Ru3Ti2Al in P-3m1 | GGA-PBEsol | direction-averaged CLTE at 300 K 6.867 10⁻⁶/K | mode-averaged Grüneisen parameter at T = 300 K 1.737 | constant-pressure heat capacity (Cp) at 300 K 138.30 J/(mol K) | entropy S at T = 298.15 K 154.74 J/(mol K)
Co2AlSi2 in P-3m1 | r²SCAN | heat capacity C_p at 300 K 109.0 J/(mol K) | specific heat (300 K) 0.542 J/(g K) | molar electronic heat capacity C_e 1.0 J/(mol K)
Pt2NiAgCo8 in P2/m | PBEsol+DMFT | electronic specific heat coefficient 250.9 mJ/(mol K²)
Fe8Ge in I4/mmm | r²SCAN | energy above the ground-state hull 87 meV atom⁻¹ | crystal binding energy relative to isolated atoms 4.54 eV/atom | density of states at the Fermi energy 0.69 per eV per atom | band-structure Sommerfeld coefficient γ_band 14.76 mJ/(mol K²) | density ρ 7.92 g/cm^3
gray As in R-3m | r²SCAN+rVV10 | Cv (T = 50 K) 8.3 J/(mol K) | Cv (T = 100 K) 16.8 J/(mol K) | Cv (T = 200 K) 22.3 J/(mol K) | Cv (T = 298 K) 23.7 J/(mol K) | Cv (T = 600 K) 24.6 J/(mol K) | Cv (T = 1000 K) 24.8 J/(mol K); vs experiment: heat capacity 24.6 J/(mol K) (α, 298 K)
CrV2WN4 in P3m1, P3m1 order with 9% unlike pairs | PBEsol+DMFT | electronic specific heat coefficient 19.536 mJ/(mol K²)
Zr2FeP2 in C2/m | r²SCAN | energy above the ground-state hull 79 meV atom⁻¹ | crystal binding energy relative to isolated atoms 5.73 eV/atom | density of states at the Fermi energy 0.20 per eV per atom | band-structure Sommerfeld coefficient γ_band 2.40 mJ/(mol K²) | density ρ 6.17 g/cm^3
Y3FeO6 in Cmc21 | r²SCAN+U | Cv (T = 50 K) 24 J/(mol K) | Cv (T = 100 K) 79 J/(mol K) | Cv (T = 200 K) 158 J/(mol K) | Cv (T = 298 K) 197 J/(mol K) | Cv (T = 600 K) 234 J/(mol K) | Cv (T = 1000 K) 244 J/(mol K)
double perovskite Tb2NiMnO6 | r²SCAN+U, quasi-harmonic to first order, at constant pressure, with the electrons' part, if any | isobaric heat capacity Cp at 300 K from r2SCAN with a Hubbard U correction 196 J/(mol K)
Dy3Ni7B2 in P63/mmc | r²SCAN | energy above the ground-state hull 0.0 meV atom⁻¹ | density of states at the Fermi energy 0.47 per eV per atom | band-structure Sommerfeld coefficient γ_band 13.2 mJ/(mol K²) | density ρ 9.83 g/cm^3
ordered SrZn2In0.5Ga1.5 in P-4m2 | r²SCAN | energy above the ground-state hull 25 meV atom⁻¹ | crystal binding energy relative to isolated atoms 2.44 eV/atom | density of states at the Fermi energy 0.36 per eV per atom | band-structure Sommerfeld coefficient γ_band 4.20 mJ/(mol K²) | density ρ 6.01 g/cm^3
WMo2Ru2 in Fmm2 | PBEsol+DMFT | electronic specific heat coefficient 13.785 mJ/(mol K²)
Ti2VRu in P4/mmm | r²SCAN | energy above the ground-state hull 0.0 meV atom⁻¹ | crystal binding energy relative to isolated atoms 5.54 eV/atom | density of states at the Fermi energy 0.70 per eV per atom | band-structure Sommerfeld coefficient γ_band 6.64 mJ/(mol K²) | density ρ 6.77 g/cm^3
Ta2VO6 in C2/m | r²SCAN+U | vibrational entropy at 50 K 11.7 J/(mol K) | vibrational entropy at 100 K 45.9 J/(mol K) | vibrational entropy at 200 K 118.8 J/(mol K) | vibrational entropy at 298 K 180.0 J/(mol K) | vibrational entropy at 600 K 313.2 J/(mol K) | vibrational entropy at 1000 K 421.2 J/(mol K)
La6YRh4 in P1 | r²SCAN | energy above the ground-state hull 92 meV atom⁻¹ | crystal binding energy relative to isolated atoms 5.07 eV/atom | density of states at the Fermi energy 0.82 per eV per atom | band-structure Sommerfeld coefficient γ_band 21.2 mJ/(mol K²) | density ρ 7.26 g/cm^3
SrRh2O4 in P21/m | harmonic phonons in HSE06 (as a correction to r²SCAN's) | phonon entropy at 298 K calculated with the HSE06 hybrid functional 124.6 J/(mol K) | lattice heat capacity at 298 K from HSE06 harmonic phonons 130.2 J/(mol K) | high-to-low edge ratio of the lowest-lying vibrational band gap with the HSE06 hybrid functional (1 for a gapless spectrum) 1.16 | highest zone-centre mode wavenumber from HSE06 neglecting LO/TO splitting 626 cm-1 | largest imaginary phonon frequency (HSE06, given as negative, 0 if none) 0 cm-1 | lowest HSE06 optical phonon frequency at Γ (negative if imaginary) 97 cm-1